tetragonal zirconium(IV) silicate (No. 141), nitrogen substituting for oxygen (N$_{\mathrm{O}}$) | PBE0 | transition level above valence band (+2/+1): 1.56 eV | transition level above valence band (+1/0): 1.84 eV | transition level above valence band (0/-1): 2.87 eV
tetragonal copper zinc tin sulphide (No. 82), aluminum substituting for zinc (Al$_{\mathrm{Zn}}$) | DD-RSH-CAM (remark: further charges may be stable) | transition level above valence band (+1/0): 1.72 eV | transition level below conduction band (+1/0): 0.02 eV
cubic ordered Cd$_{0.75}$Zn$_{0.25}$Te (No. 215), lithium substituting for zinc (Li$_{\mathrm{Zn}}$) | r2SCAN+rVV10 with HSE06 band edges | transition level above valence band (0/-1): 0.08 eV | transition level below conduction band (0/-1): 1.63 eV
orthorhombic MgS$_{3}$Zn$_{2}$ (No. 44), zinc-on-sulfur antisite defect (Zn$_{\mathrm{S}}$), 4d position, fractional coordinates 0, 0.17, 0.26 | DD-RSH-CAM (remark: further charges may be stable) | transition level above valence band (-1/-2): 4.49 eV | transition level below conduction band (-1/-2): 0.04 eV
triclinic Bi$_{25}$GaO$_{39}$ (No. 1), gallium self-interstitial (Ga$_{\mathrm{i}}$) | r2SCAN with HSE06 band edges (remark: further charges may be stable) | transition level above valence band (+3/+1): 2.04 eV | transition level below conduction band (+3/+1): 1.38 eV
tetragonal Cs$_{3}$H$_{5}$Zn (No. 140), potassium substituting for cesium (K$_{\mathrm{Cs}}$), Wyckoff position 8h (0.18, 0.68, 0) | r2SCAN with HSE06 band edges | transition level above valence band (+2/0): 0.89 eV | transition level below conduction band (+2/0): 2.82 eV
Sm(IO3)3 (P21/c), N on O's site, site 4e at 0.36 0.66 0.05 | r2SCAN with HSE06 band edges (remark: 4f levels left out) | transition level above valence band (+3/+2): 0.30 eV | transition level below conduction band (+3/+2): 4.69 eV | transition level above valence band (0/-1): 2.76 eV | transition level below conduction band (0/-1): 2.23 eV
marrite (AgAsPbS$_{3}$), sulfur vacancy (V$_{\mathrm{S}}$), 4e site (0.28, 0.05, 0.16) | r2SCAN with HSE06 band edges (remark: further charges may be stable) | transition level above valence band (+2/0): 0.81 eV | transition level below conduction band (+2/0): 1.28 eV
monoclinic AsBaSe$_{3}$ (No. 14), nitrogen substituting for selenium (N$_{\mathrm{Se}}$), 4e site (0.13, 0.19, 0.95) | HSE | transition level above valence band (+1/0): 0.90 eV | transition level below conduction band (+1/0): 1.51 eV | transition level above valence band (0/-1): 0.95 eV | transition level below conduction band (0/-1): 1.47 eV
tetragonal ordered CdTe$_{0.2}$S$_{0.8}$ (No. 119), sulfur self-interstitial (S$_{\mathrm{i}}$) | r2SCAN+rVV10 with HSE06 band edges | transition level above valence band (+1/0): 0.24 eV | transition level below conduction band (+1/0): 1.15 eV
beta-gallium sesquioxide (No. 12), calcium–lithium complex (Ca$_{\mathrm{Ga}}$–Li$_{\mathrm{i}}$) | r²SCAN | transition level above valence band (+1/0): -0.07 eV
monoclinic CaGeMg$_{3}$N$_{4}$ (No. 8), cobalt substituting for magnesium (Co$_{\mathrm{Mg}}$), Wyckoff position 2a (0.34, 0, 0.54) | r2SCAN with HSE06 band edges (remark: further charges may be stable) | transition level above valence band (+1/0): 1.20 eV | transition level below conduction band (+1/0): 1.12 eV
monoclinic hafnium(IV) oxide, barium–titanium complex (Ba$_{\mathrm{Hf}}$–Ti$_{\mathrm{Hf}}$) | HSE (remark: the host may rearrange around Ba_Hf–Ti_Hf(0)) | transition level above valence band (0/-2): 1.70 eV | transition level below conduction band (0/-2): 3.99 eV
tetragonal ordered CuGa$_{0.5}$Al$_{0.5}$Te$_{2}$ (No. 82), cobalt substituting for copper (Co$_{\mathrm{Cu}}$), Wyckoff position 2c at (0, 0.5, 0.25) | r2SCAN+rVV10 with HSE06 band edges | transition level above valence band (+1/0): 0.49 eV | transition level below conduction band (+1/0): 1.10 eV
alpha-quartz silicon(IV) oxide, bismuth substituting for silicon (Bi$_{\mathrm{Si}}$) | r2SCAN with HSE06 band edges | transition level above valence band (0/-1): 3.91 eV | transition level below conduction band (0/-1): 3.87 eV
t-zirconium(IV) oxide, silicon substituting for oxygen (Si$_{\mathrm{O}}$) | DD-RSH-CAM (remark: further charges may be stable) | transition level above valence band (+4/-2): 5.13 eV | transition level below conduction band (+4/-2): 1.52 eV
orthorhombic Ba$_{2}$BiInS$_{5}$ (No. 36), indium vacancy (V$_{\mathrm{In}}$) | HSE (remark: further charges may be stable) | transition level above valence band (+3/+1): 0.54 eV | transition level below conduction band (+3/+1): 1.73 eV | transition level above valence band (+1/-1): 1.04 eV | transition level below conduction band (+1/-1): 1.23 eV | transition level above valence band (-1/-3): 1.39 eV | transition level below conduction band (-1/-3): 0.88 eV
tetragonal FNa$_{5}$Nd$_{4}$O$_{16}$Si$_{4}$ (No. 82), sulfur substituting for fluorine (S$_{\mathrm{F}}$) | HSE (remark: further charges may be stable; 4f levels left out) | transition level above valence band (+3/+1): 1.55 eV | transition level below conduction band (+3/+1): 4.77 eV | transition level above valence band (+1/-1): 2.41 eV | transition level below conduction band (+1/-1): 3.91 eV
C2H3ClCuN (Pnma), H vacancy, site 4c at 0.2 0.25 0.43 | DD-RSH-CAM (remark: The perfect crystal gains by a distortion that a defect or a carrier set off in another calculation, so it is probably unstable at 0 K, and these numbers are for the undistorted form) | transition level above valence band (0/-1): 3.90 eV | transition level below conduction band (0/-1): 2.70 eV
HgGa4P4Se (R3m), P on Se's site | DD-RSH-CAM | transition level above valence band (+1/-1): 0.38 eV | transition level below conduction band (+1/-1): 1.37 eV
diamond (carbon), vacancy–hydrogen complex (V$_{\mathrm{C}}$–H$_{\mathrm{i}}$) | r²SCAN (remark: v_C–H_i(-3) may not be converged) | transition level above valence band (-2/-3): 4.73 eV
monoclinic Cu$_{3}$KTe$_{2}$ (No. 12), hydrogen in an interstitial position (H$_{\mathrm{i}}$) | r2SCAN with HSE06 band edges | transition level above valence band (0/-1): 0.18 eV | transition level below conduction band (0/-1): 1.18 eV
triclinic ordered Ga$_{1.5}$Al$_{0.5}$O$_{3}$ (No. 2), fluorine substituting for oxygen (F$_{\mathrm{O}}$), Wyckoff site 2i, x = 0.23, y = 0.33, z = 0.39 | HSE (remark: further charges may be stable) | transition level above valence band (+1/0): 4.59 eV | transition level below conduction band (+1/0): 0.04 eV
YSc2In3Se6 (C2/m), F on Se's site, site 4i at 0.28 0 0.8 | r2SCAN+rVV10 with HSE06 band edges | transition level above valence band (+1/0): 0.71 eV | transition level below conduction band (+1/0): 0.02 eV